DFT results

Within r2SCAN meta-GGA, Ga3AlO6 (P63/mcm) is found to have a volume of the conventional unit cell (20 atoms) of 207.0 Å³.
Co2AuZn (C2/m) was studied in PET-OMat-S (machine-learned potential), where its volume of the conventional unit cell equals 108.3 Å³ and its number of atoms in the cell equals 8.
Within MACE-MPA-0 (machine-learned potential), MnNbO4 (I-4m2) (remark: doubtful: it relaxed to a cell whose proportions differ from the given one's by over 8%) is found to have a volume of the conventional unit cell of 155.8 Å³, a number of formula units Z of 2 and a volume per atom of 12.99 Å³.
SnSi7C8 (P3m1) was studied in MACE-MPA-0 (machine-learned potential), where its volume of the conventional unit cell equals 179.7 Å³ and its number of atoms in the cell equals 16.